Simulation summary

r2SCAN+rVV10 run on AgBa₆P₂ (P3̄1m) finished: plasma frequency ω_p = 1.23 eV, rms Fermi velocity ⟨v_F²⟩^(1/2) = 2.20 ×10⁵ m/s, ρ_0λ product = 76.9 ×10⁻¹⁶ Ω m², lowest plasma frequency ω_p = 1.21 eV, largest principal plasma frequency = 1.24 eV, figure of merit ρλ along the optimal transport axis = 73.5 ×10⁻¹⁶ Ω m²
r2SCAN+rVV10 run on Li2UI6 (P-31m) finished: electron effective mass = 14.00 m_e
WC run on ScPd (Cmmm) finished: DOS within ~0.4 eV of E_F = 0.732 states/eV per atom
r2SCAN run on Ca₂Pt₂Sn (C2/c) finished: bulk modulus B = 80 GPa
r2SCAN run on Sr₂Zn (C2/m) finished: per-atom electron population of the occupied Zn(3d) states = 10, mean energy of the filled zinc 3d states measured from the Fermi level = -7.28 eV
r2SCAN run on BaSb2B2O7 (R32) finished: ε_∞ = 3.96, ionic dielectric constant ε_ion = 9.48, index of refraction = 1.99, birefringence Δn = 0.259, below-gap reflectance = 0.110, electronic polarizability volume = 19.6 Å³ per formula unit
r2SCAN+rVV10 run on C15H7NO3 (P21) finished: per-atom electron population of the occupied N(2p) states = 3.8, band center ε_2p − E_VBM of occupied N states = -5.81 eV
r2SCAN run on Ni6Cu2Al (P42/mnm) finished: principal EFG component V_zz at the Cu site = -1.54 ×10²¹ V/m², electric field gradient asymmetry η at the copper nucleus = 0.28, abs(C_Q) for Cu = 8.22 MHz, highest NQR transition frequency for Cu = 4.16 MHz, principal EFG component V_zz at the Al site = -0.61 ×10²¹ V/m², electric field gradient asymmetry η at the aluminum nucleus = 0.26
r2SCAN run on Ga₂Hf₃Nb (Cmmm) finished: density of states at the Fermi level with spin-orbit coupling = 0.68 per eV per atom
r2SCAN+U run on Mn₉O₃₂P₈ (P1̄) finished: closest P–O contact distance = 1.49 Å, closest Mn–O contact distance = 1.83 Å
r2SCAN+SOC run on CuLuSb₂ (P4/nmm) finished: mean atomic volume = 21.9 Å³ per atom
HSE06 run on zinc blende AsGa (F4̄3m), complex formed by Cu at the Ga position and C at the As position finished: association energy (> 0 is attractive) for E_F at midgap = -0.73 eV, association energy (> 0 is attractive) for E_F at the CBM = -0.87 eV
G₀W₀@r2SCAN (with r2SCAN's spin-orbit coupling added) run on AgIn₃Se₃Te₂ (P1) finished: calculated min. direct gap (G0W0, incl. SOC) = 1.20 eV, calculated E_g,dir − E_g (G0W0+SOC) = 0.00 eV
r2SCAN+rVV10 run on hexagonal Mg(0001) on a cubic Co(111) substrate finished: work of separation = 2.71 J m⁻², closest atomic contact across the interface = 2.50 Å, contact potential difference = -1.30 eV
r2SCAN run on GeTe (Pnma), tellurium 3d core state, reference: NiTe2, in space group 164 finished: binding energy E_B (E_VBM = 0) = 572.74 eV, binding energy shift ΔE_B = 0.12 eV, initial-state CLS = -0.44 eV, final-state relaxation component of ΔBE = 0.56 eV
r2SCAN run on B₂CoNb (Pnma) finished: elastic stiffness C44 = 230 GPa, elastic stiffness C55 = 137 GPa, elastic stiffness C66 = 216 GPa
r2SCAN run on BiPd₄Pt₂ (C2/m) finished: ε_1 at 633 nm = -11, dielectric loss factor ε″ at 633 nm wavelength = 22
r2SCAN+U+rVV10 run on Br₆CuRbTl (P1) finished: band center ε_3d − E_VBM of occupied Cu states = -3.28 eV, per-atom electron population of the occupied Br(4p) states = 5.4, band center ε_4p − E_VBM of occupied Br states = -1.55 eV
TM run on Co₁₀CrMoTi₂W₂ (Imm2) finished: DOS within ~0.4 eV of E_F = 0.970 states/eV per atom, spin polarization near the Fermi level = 6.92 %, highest spin moment of any atom = 1.687 Bohr magnetons
PBEsol run on CaPd₂Ti (P4/mmm), at the lattice parameters of CaTiNi₂ (remark: doubtful) finished: ⟨v_F⟩ = 2.907 10⁵ m/s
r2SCAN run on zinc blende InP, complex formed by a P-site vacancy and Be at the In position finished: (0/2+) transition level above the valence band = 0.21 eV
r2SCAN shifted to the HSE06 gap run on La6MnSn2S14 (P3) finished: refractive index extrapolated to infinite wavelength = 2.50, ε_∞ = 6.23, refractive index at 589 nm = 2.64, long-wavelength birefringence = 0.006, Δn(589 nm) = 0.007, ν_d = 12
r2SCAN+rVV10 run on C₄NiO₄ (Pa3̄) finished: bulk modulus B = 10 GPa
r2SCAN run on AgLa₂Pt₂ (P4/mbm) finished: ε_1 at 633 nm = -1.3, dielectric loss factor ε″ at 633 nm wavelength = 11